Calculated properties

* tetragonal LiOH (P4/nmm): PBE+D3(BJ) conventional cell volume (6 atoms) 50.49 Å³, volume per atom 8.414 Å³
* tetragonal BeZnGe₂As₄ (I4̄): PBEsol+D3(BJ) conventional cell volume 326.4 Å³, number of formula units Z 2, volume per atom 20.40 Å³
* tetragonal Ti₂MoCu (P4/nmm): r2SCAN meta-GGA conventional cell volume 121.1 Å³, number of atoms in the cell 8
* rhombohedral LiCoPdF₆ (R3): r2SCAN meta-GGA conventional cell volume (hexagonal axes) 325.4 Å³, number of formula units Z 3
* monoclinic Hg₂Sb₄O₅Br₄ (P2₁/c): r2SCAN meta-GGA conventional cell volume (60 atoms) 1558 Å³
* orthorhombic PdS₂ (Pbca): RPBE (remark: it relaxed far from the starting structure) conventional cell volume 369.7 Å³, number of atoms in the cell 12, volume per atom 30.81 Å³
* C12H12Br2N8 (C2/c): r2SCAN+rVV10 conventional cell volume 1488 Å³, number of atoms in the cell 136
* tetragonal TiTa₂Ge₂ (P4/mbm): PET-MAD-S 1.6 (machine-learned potential) conventional cell volume 162.3 Å³, number of formula units Z 2
* RbKSe (P42/mmc): PET-OMAD-S+D3(BJ) (machine-learned potential) conventional cell volume 223.1 Å³, number of formula units Z 2, volume per atom 37.19 Å³
* UN2O4Br4 (P-1): r2SCAN+D3(BJ) conventional cell volume 250.0 Å³, number of atoms in the cell 11
* trigonal CsPbO₆I (P312): mBEEF conventional cell volume (9 atoms) 176.2 Å³
* rhombohedral Dy₂SiAt₂ (R3̄m): r2SCAN+rVV10 conventional cell volume (hexagonal axes) 500.2 Å³, number of formula units Z 3
* cubic PbHg₃Te₄ (P4̄3m): r2SCAN meta-GGA conventional cell volume (Z = 1) 309.7 Å³
* spinel Ni₃S₄: r2SCAN meta-GGA conventional cell volume (Z = 8) 828.5 Å³
* orthorhombic SnSi₅ (Imm2): DFT (PBE) conventional cell volume 271.2 Å³, number of atoms in the cell 12
* tetragonal TiCuSiAs (P4/nmm): r2SCAN meta-GGA conventional cell volume 116.6 Å³, number of formula units Z 2
* rhombohedral perovskite LaCoO₃: DFT (PBEsol) conventional cell volume (hexagonal axes) 324.0 Å³, number of atoms in the cell 30
* hexagonal W₂MoTaS₈ (P6̄m2): GFN1-xTB (tight binding) conventional cell volume (12 atoms) 205.7 Å³
* Sb2Te3 (R-3m): PBE+D3(BJ) conventional cell volume (hexagonal axes) 471.8 Å³, number of atoms in the cell 15
* monoclinic RbUCl₅ (C2/c): r2SCAN+U conventional cell volume 1009 Å³, number of formula units Z 4
* tetragonal Mn₄Ni₅ (I4/mmm): DFT (PBEsol) (remark: not the ground state) conventional cell volume (18 atoms) 201.1 Å³, volume per atom 11.17 Å³
* tetragonal Ru₂CuAl₃ (P4/mmm): DFT-LDA conventional cell volume 76.68 Å³, number of atoms in the cell 6
* tetragonal BaSrW₂O₈ (I4̄): r2SCAN-L conventional cell volume 378.8 Å³, number of formula units Z 2
* tetragonal ScRhNi₂ (P4/mmm): MS-B86bl conventional cell volume (4 atoms) 53.77 Å³